DFT results

Crystal & Space group & Theory & Drude plasma frequency calculated with r2SCAN [eV] & r2SCAN square-wire resistivity ρ (w = 8 nm, T = 300 K) [μΩ cm] & r2SCAN electron-phonon resistivity at 77 K in the Ziman approximation [μΩ cm] & r2SCAN Drude scattering time τ at 300 K [fs] & Temperature coefficient of resistivity (TCR) due to electron-phonon scattering at 300 K [% per K] & Resistivity anisotropy ρ_max/ρ_min (r2SCAN) \\
\hline
Zr6C3O2 & C2/m & r2SCAN & 3.46 & 39.5 & 2.44 & 13.5 & 0.439 & 1.90 \\